DFT results

At the r²SCAN level, the sodium calcium lanthanum hydride NaCaLaH6 (space group #143) (remark: without LO-TO splitting) shows a highest Γ-point phonon frequency of 1148 cm⁻¹.
According to PBEsol, CsHI2 (space group I4/mcm) (remark: without LO-TO splitting) has a highest Γ-point phonon frequency of 903 cm⁻¹.
According to HSEsol, Li2Ti3Pd2AuIn3 (space group #44) (remark: without LO-TO splitting) has a highest Γ-point phonon frequency of 418 cm⁻¹.
According to PET-MAD-S 1.6 (machine-learned potential), Mo3Ru2Cu intermetallic (space group #123) (remark: without LO-TO splitting) has a highest Γ-point phonon frequency of 240 cm⁻¹.